First-principles data

## monoclinic NdSe2 (P2_1/c)
r²SCAN+rVV10 results
C46: 1.0 GPa

## triclinic Sr2As6O11 (P1)
r²SCAN results
C44: 14.3 GPa
C55: 16.4 GPa
C66: 31.2 GPa
C14: -4.7 GPa
C15: -10.6 GPa
C16: -0.5 GPa

## tetragonal BiZr2O2 (I4/mmm)
r²SCAN results
C11: 267 GPa
C12: 97.2 GPa
C13: 82.3 GPa
C33: 231 GPa
C44: 60.6 GPa
C66: 75.0 GPa

## triclinic MnFe2Ti3(PO4)6 (P1)
r²SCAN+U results
C45: -2.7 GPa
C46: -6.0 GPa
C56: 0.1 GPa

## orthorhombic Ca2Zn3 (Immm)
r²SCAN results
C11: 98.8 GPa
C12: 37.5 GPa
C13: 17.5 GPa
C22: 70.1 GPa
C23: 24.5 GPa
C33: 79.0 GPa

## C2H12ClNNa2O8P2 (P21/m)
r²SCAN+rVV10 results
C11: 66.2 GPa
C12: 16.7 GPa
C13: 18.2 GPa
C22: 37.5 GPa
C23: 25.2 GPa
C33: 53.6 GPa

## tetragonal BaNi2P2 (I4/mmm)
r²SCAN results
C11: 164 GPa
C12: 15.8 GPa
C13: 63.3 GPa
C33: 113 GPa
C44: 45.6 GPa
C66: 27.6 GPa

## monoclinic Tl2HfSe3 (P2_1/m)
r²SCAN+rVV10 results
C11: 62.1 GPa
C12: 16.9 GPa
C13: 29.3 GPa
C22: 78.9 GPa
C23: 19.8 GPa
C33: 45.9 GPa

## rhombohedral YbCuAl2 (R-3m)
r²SCAN results
C11: 154 GPa
C12: 44.2 GPa
C13: 47.7 GPa
C33: 172 GPa
C44: 59.4 GPa
C14: -3.7 GPa

## Ba3VO5 (I4/mcm)
r²SCAN+U results
C11: 100 GPa
C12: 58.0 GPa
C13: 63.2 GPa
C33: 136 GPa
C44: 49.9 GPa
C66: 35.0 GPa

## La3ScSe4 (Cmmm)
r²SCAN+rVV10 results
C44: 18.1 GPa
C55: 82.8 GPa
C66: 13.9 GPa

## orthorhombic Y2In3Sn (Pmm2)
r²SCAN results
C11: 85.5 GPa
C12: 45.0 GPa
C13: 45.0 GPa
C22: 81.5 GPa
C23: 61.3 GPa
C33: 92.3 GPa

## triclinic FeMo2Se4 (P-1)
r²SCAN results
C44: 19.4 GPa
C55: 21.1 GPa
C66: 21.4 GPa
C14: 1.9 GPa
C15: 4.2 GPa
C16: -1.8 GPa

## monoclinic MgIn2Te2Se2 (C2)
r²SCAN+rVV10 results
C46: -0.3 GPa

## monoclinic KSe3 (C2)
r²SCAN+rVV10 and r²SCAN results
C46: -1.3 GPa

## trigonal Sn2AsTe (P-3m1)
r²SCAN+rVV10 results
C11: 82.6 GPa
C12: 43.8 GPa
C13: 42.0 GPa
C33: 84.2 GPa
C44: 14.9 GPa
C14: -3.7 GPa

## rhombohedral Hf2Fe3Co (R-3m)
r²SCAN results
C11: 279 GPa
C12: 100 GPa
C13: 96.7 GPa
C33: 313 GPa
C44: 83.4 GPa
C14: 17.5 GPa

## orthorhombic ScRhGe (Pnma)
r²SCAN results
C44: 76.4 GPa
C55: 68.4 GPa
C66: 75.5 GPa

## triclinic Ag2InAsSe4 (P1)
r²SCAN+rVV10 results
C44: 22.3 GPa
C55: 19.4 GPa
C66: 15.2 GPa
C14: 2.1 GPa
C15: -1.9 GPa
C16: 3.2 GPa

## triclinic C9H9BrCuN5 (P-1)
r²SCAN+rVV10 results
C44: 30.5 GPa
C55: 9.6 GPa
C66: 5.1 GPa
C14: -7.2 GPa
C15: 0.2 GPa
C16: 1.6 GPa

## monoclinic Sc2Ti3Ga4 (P2_1/c)
r²SCAN results
C44: 60.1 GPa
C55: 58.7 GPa
C66: 73.6 GPa
C15: -1.3 GPa
C25: -10.1 GPa
C35: 2.1 GPa

## rhombohedral HfSn(BO3)2 (R-3)
r²SCAN results
C11: 253 GPa
C12: 86.3 GPa
C13: 84.7 GPa
C33: 115 GPa
C44: 34.1 GPa
C14: 14.1 GPa

## CaPt2GaGe (P4/nmm)
r²SCAN results
remark: elastically unstable
C11: 134 GPa
C12: 81.3 GPa
C13: 113 GPa
C33: 184 GPa
C44: 41.9 GPa
C66: -13.0 GPa

## Nb2Co5Ir (Amm2)
r²SCAN results
C44: 95.1 GPa
C55: 89.7 GPa
C66: 91.5 GPa